Within r²SCAN+SOC, Bi3CaO6 (R-3, rhombohedral) (remark: The undoped crystal's own electrons and holes change the coefficient by 10 μV/K or more up to 10²¹ per cm³ at 300 K, up to 10²¹ at 600 K and up to 10²¹ at 900 K, and the second set's often at heavier doping and lower temperature too. Those values hang on the overlap, and on giving electrons and holes the same relaxation time. r2SCAN can close a real gap. HSE06 gives these bands no gap) is found to have a undoped conductivity over relaxation time (a, 300 K) of 21 ×10¹⁸ per Ω m s, a undoped conductivity over relaxation time (a, 600 K) of 21 ×10¹⁸ per Ω m s, a undoped conductivity over relaxation time (a, 900 K) of 20 ×10¹⁸ per Ω m s, a undoped conductivity over relaxation time (c, 300 K) of 400 ×10¹⁸ per Ω m s, a undoped conductivity over relaxation time (c, 600 K) of 390 ×10¹⁸ per Ω m s and a undoped conductivity over relaxation time (c, 900 K) of 370 ×10¹⁸ per Ω m s.